BaAgZnF6 (C2) was studied in hybrid DFT (HSE06), where its sizes of the largest moments within atomic spheres (Ag) equals 0.63 μB. Within DFT (PBEsol), Ta6C5 (C2/m) (+1% (001) biaxial strain) is found to have a volume of 11.9 Å³/atom. Within r2SCAN+rVV10, the (110) Sr4BiAsO surface (I4mm) is found to have a surface energy of 0.72 J/m2. Within DFT (r2SCAN), Au3GeBi2 (Imm2) is found to have a field gradient's asymmetry (Ge) of 0.94, a quadrupole coupling size (Ge) of 4.09 MHz, a highest NQR line (Ge) of 0.630 MHz, a field gradient Vzz (Bi) of 13.7 ×10²¹ V/m² and a field gradient's asymmetry (Bi) of 0.06. Within r2SCAN+rVV10, CsRbPb2Bi2 (Imm2) is found to have a mean Bader basin volume (Cs) of 40.0 Å³, a mean Bader basin volume (Rb) of 30.9 Å³, a mean Bader basin volume (Pb) of 40.9 Å³ and a mean Bader basin volume (Bi) of 44.8 Å³. Na2H2Te (C2/c) was studied in HLE17 (remark: doubtful), where its hole mass (harmonic mean over directions) equals 1.502 m_e. Sr2Pd3Sn4Bi (P-4m2) was studied in DFT (r2SCAN), where its mean Bader charge (Sr) equals 1.41 e, its mean Bader charge (Pd) equals -0.90 e, its mean Bader charge (Sn) equals 0.01 e and its mean Bader charge (Bi) equals -0.15 e. Within hybrid DFT (HSE06), the (110) surface of FeSi-type OsSi (P213) (ending in Si over OsSi, from the bulk band edges) is found to have a surface ionization energy of 5.48 eV. Within DFT (r2SCAN), Mg4Ir2SnSi (P-6m2) is found to have a shear modulus of 57.0 GPa, a Young's modulus of 146 GPa, a Poisson ratio of 0.28, a density of 7.25 g/cm³, a hydrostatic bulk modulus of 104 GPa and a universal anisotropy index of 0.31. Ca3SbBO3 (P63/mmc) was studied in DFT (r2SCAN), where its highest polar longitudinal frequency equals 1313 cm-1. The 193Ir Mössbauer parameters of Sc5Ir4Si10 (P4/mbm) was studied in DFT (r2SCAN), where its isomer shift against Ir metal (Ir) equals 0.75 mm/s. ScTiRuIr (F-43m) was studied in DFT (r2SCAN), where its interband ε2 (0.5 eV) equals 68, its interband ε2 (0.75 eV) equals 43, its interband ε2 (1 eV) equals 36, its interband ε2 (1.25 eV) equals 35, its interband ε2 (1.5 eV) equals 44 and its interband ε2 (2 eV) equals 23.